Calculated properties

## SrPd(SeO3)2 in C2/c
DFT-r2SCAN results
remark: without LO-TO splitting
maximum zone-center phonon frequency (no LO-TO splitting): 860 cm⁻¹

## BiZn2O2(PO4) in Pnma
r²SCAN+rVV10 results
maximum acousto-optic figure of merit M2 for longitudinal waves: 1.78 10⁻¹⁵ s³/kg
Brillouin figure (n⁷p²/ρv)_max: 78.0 10⁻⁹ m² s/kg
orientation-averaged dn/dp: 2.26 10⁻³ per GPa
max. stress optical coefficient (SOC): 4.94 per TPa